First-principles data

1. Mg32CrV7O40 (P4/m, tetragonal): r2SCAN+U (remark: the magnetic order is undecided) maximum local magnetic moment 3.13 μ_B, μ_0M_s 0.02 T, FM stabilisation energy against the most favourable competing order -39 meV per magnetic atom
2. LiSr3Ni2N3 (Cccm, orthorhombic): DFT (r2SCAN) maximum local magnetic moment 0.68 μ_B, μ_0M_s 0.00 T, FM stabilisation energy against the most favourable competing order -1 meV per magnetic atom